Calculated properties

Zn$_{3}$Sb$_{2}$O$_{8}$ (P2$_{1}$/c) by r2SCAN+rVV10 => density 5.62 g/cc, energy relative to competing phases 182 meV/atom, cohesive energy per atom 4.07 eV atom⁻¹
VRu2Si (P4/mmm), Mo substituting for V, 1 in 8 by r2SCAN (remark: doubtful) => substitution energy 1.88 eV
C4H4N8O2 (P21/c), -1.2% uniaxial strain along [001] by r2SCAN+D3(BJ) => computed bandgap 2.38 eV
Co2NpCl8 (C2/c) by r2SCAN+U+rVV10 => energy above the convex hull 42 meV/atom, density 4.19 g/cc, DFT+SOC formation energy -1.478 eV atom⁻¹
SrEu$_{2}$SbBr$_{3}$ (P4/mmm) by r2SCAN+rVV10 => reflectivity at 450 nm 18 %, reflectivity at 550 nm 20 %, reflectivity at 633 nm 20 %, reflectivity at 650 nm 20 %
Bi$_{2}$AsTe (R$\bar{3}$m) by r2SCAN+rVV10 => bulk modulus K 62 GPa
Eu$_{2}$Pd$_{2}$In (C2/c) by r2SCAN => logarithmic volume derivative of the magnetic moment 0.03, K 62.2 GPa
CsNa$_{2}$TlI$_{4}$ (P2/m) by r2SCAN+rVV10 => computed E$_{g}$^dir (with SOC) 3.24 eV
zinc-blende CdTe by HSE06+D3 => computed E$_{g}$^dir 1.69 eV, computed fundamental gap including spin–orbit effects 1.39 eV, density 5.96 g/cc, energy relative to competing phases -250 meV/atom [observed: band gap 1.45 eV (cubic), band gap 1.5 eV (zinc blende), density 5.86 g/cm³ (300 K)]
In$_{5}$BiS$_{2}$Se$_{2}$Te$_{5}$ (Cm) by r2SCAN+D3(BJ) => V/N 29.9 Å³ per atom
BaPd2Bi2 (P21/m), slab: large by r2SCAN (remark: −0.41 eV on another face) => adsorption energy E$_{ads}$ of H at the r2SCAN level 0.02 eV
ZrTi5N6 (C2/m), compare: mixture by PBEsol against the same mixture relaxed again => PBEsol decomposition energy ΔE$_{decomp}$ (compound minus competing-phase mixture) 36 meV/atom
InPO$_{4}$ (Pnma), at 300 K by r2SCAN => cutoff frequency for 50% of the phonon heat transport 55 cm⁻¹, cutoff frequency for 90% of the phonon heat transport 183 cm⁻¹
amorphous Sc$_{2}$O$_{3}$-Ta$_{2}$O$_{5}$ (50 mol% Ta$_{2}$O$_{5}$, balance Sc$_{2}$O$_{3}$) by r2SCAN+rVV10 (remark: a learned potential made the glass) => ε$_{∞}$ 4.55, ε$_{static}$ 21.0
Sr$_{4}$Fe$_{4}$O$_{11}$ (Cmmm), neutral $\mathrm{V_{O}}$ center, site 2c at 0.5 0 0.5, O-rich by r2SCAN+U => ΔM$_{tot}$ 0.0 μB
SrFe$_{2}$O$_{4}$ (P2$_{1}$/c) by r2SCAN => antiferromagnetic ordering temperature 848 K, T$_{MFA}$ 1410 K, Curie-Weiss temperature θ$_{CW}$ -1330 K
CaCoIrAs$_{2}$ (I$\bar{4}$m2) by r2SCAN => electric field gradient V$_{zz}$ at Ca -1.07 ×10²¹ V/m², quadrupole asymmetry parameter for calcium 0.06, Ca NQCC (absolute value) 1.05 MHz, frequency of the uppermost Ca NQR line 0.226 MHz, quadrupole asymmetry parameter for cobalt 0.15
LTA-type zeolite SiO$_{2}$ by r2SCAN => energy above the convex hull 25 meV/atom, cohesive energy per atom 6.45 eV atom⁻¹, density 1.42 g/cc [observed: SiO2 (hexagonal): density 2650 kg/m³, or 2.65 g/cm³ (298 K); SiO2 (phase not stated): cohesive energy 1864.9 kJ/mol, or 6.4428 eV per atom (298 K)]
Fe$_{6}$Ga$_{2}$Al (C2/m), (11$\bar{2}$) surface by r2SCAN => surface energy σ 1.85 J/m2
NaLa2TaS5O (P1) by PBEsol => heat of formation -1.86 eV atom⁻¹
CN (Pnnm) by r2SCAN => computed largest E$_{g}$ near the Fermi energy 4.132 eV, computed HOMO-LUMO energy gap ΔE$_{HL}$ 4.132 eV
Cs$_{2}$CrTe$_{3}$O$_{12}$ (R$\bar{3}$m) by r2SCAN+SOC => MAE density 0.071 MJ/m³, magnetic anisotropy energy (MAE) 0.11 meV per magnetic atom
Sr$_{2}$MgBiSb (Cmc2$_{1}$), $\mathrm{Fe_{Mg}}$ center by HSE06 => transition level ε(0/-) measured from the VBM 1.09 eV, transition level ε(0/-) measured down from the CBM 0.09 eV
Y$_{4}$MgNi (F$\bar{4}$3m) by r2SCAN => density 4.52 g/cc
TeO3 (C2/m) by r2SCAN+rVV10 => nearest-neighbour Te–O distance 1.94 angstrom
CsLaHgI$_{6}$ (C2) by r2SCAN+rVV10 => La NQCC (absolute value) 46.0 MHz, frequency of the uppermost La NQR line 9.84 MHz
Cs2TlCuF6 (Fm-3m) by r2SCAN => V/N 18.4 Å³ per atom
amorphous Ta70Ti30 oxide by r2SCAN+rVV10 (remark: a learned potential made the glass; this method failed its lab check; its conductivities tend to be low) => κ$_{AF}$(100 K) 0.368 W/m·K, κ$_{AF}$(150 K) 0.507 W/m·K, κ$_{AF}$(200 K) 0.609 W/m·K, κ$_{AF}$(250 K) 0.685 W/m·K, κ$_{AF}$(400 K) 0.814 W/m·K, κ$_{AF}$(500 K) 0.858 W/m·K
Ba$_{2}$MgF$_{6}$ (I4/mmm) by r2SCAN => electronic dielectric constant 2.40, ε$_{ion}$ 10.1, real part of the refractive index 1.55, birefringence 0.010, R (below E$_{g}$) 0.046, electronic polarizability α$_{e}$ 10.1 Å³ per formula unit
CaAgAs(0001) [P$\bar{6}$2m]/BaNiF$_{6}$(11$\bar{2}$0) [R$\bar{3}$m] heterojunction by r2SCAN+rVV10 with HSE06 band edges => valence band lineup (CaAgAs measured from BaNiF$_{6}$) 3.83 eV
Li$_{2}$CeN$_{2}$(0001) [P$\bar{3}$m1] with a Sr(0001) [P6$_{3}$/mmc] overlayer by r2SCAN+rVV10 (remark: this method failed a lab check: work of separation) => ideal work of separation 0.327 J/m2
Fm-3m CaF2(111) on C2/c Bi2Ti4O11(20-1), fit 2 by r2SCAN+rVV10 => ideal work of separation 0.434 J/m2, shortest nearest-neighbour distance across the interface 2.12 angstrom, interface dipole (ID) -0.270 eV